| compound | space group | method | calculated energy difference ΔE (absorption onset minus band gap) [eV] | threshold energy for direct absorption of 10 per micrometer [eV] | direct contribution to the absorption coefficient at 589 nm [per μm] | theoretical maximum power conversion efficiency of a 0.5 μm thick solar cell from direct absorption [%] |
|---|---|---|---|---|---|---|
| TlIrBr6 | C2/m | r²SCAN+rVV10 shifted to the HSE06 gap | 0.20 | 1.87 | 10 | 24.4 |
| MnVO4 | #63 | r²SCAN+U shifted to the HSE06 gap | 1.07 | 3.65 | 0.26 | 9.6 |
| CdZnO2 | #4 | r²SCAN shifted to the HSE06 gap | 0.10 | 2.56 | 7.6 | 29.4 |
| FrAgAu2S2 | #12 | r²SCAN+rVV10 shifted to the HSE06 gap | 0.29 | 3.32 | 0.00 | 8.8 |
| bismuth oxysulfide | #58 | r²SCAN shifted to the HSE06 gap | 1.04 | 2.89 | 0.27 | 9.1 |
| Cs2LiAlBi2 | Ibam | r²SCAN shifted to the HSE06 gap with spin–orbit coupling | 0.37 | 1.77 | 24 | 19.0 |
| Cs2RbPaSe4 | #10 | r²SCAN+rVV10 shifted to the HSE06 gap | 0.30 | 2.99 | 0.00 | 10.9 |
| La2TiN3H | #71 | r²SCAN shifted to the HSE06 gap | 0.01 | 1.95 | 13 | 25.0 |
| cobalt dioxide | #12 | r²SCAN+U+rVV10 shifted to the HSE06 gap | 0.67 | 2.90 | 0.00 | 4.7 |
| SrPbTe2 | R-3m | r²SCAN shifted to the HSE06 gap with spin–orbit coupling | 0.11 | 1.94 | 14 | 29.9 |
| LaBiS3 | #11 | r²SCAN shifted to the HSE06 gap with spin–orbit coupling | 0.20 | 2.19 | 9.3 | 26.4 |
| YVNi2Sn2 | Pmn21 | r²SCAN shifted to the HSE06 gap | 0.37 | 1.11 | 62 | 13.2 |